First-principles data

| Formula | Method | Unit-cell volume (hexagonal axes) [Å³] | Number of atoms in the cell |
|---|---|---|---|
| rhombohedral MnLa$_2$CoO$_6$ | DFT-PBEsol | 338.7 | 30 |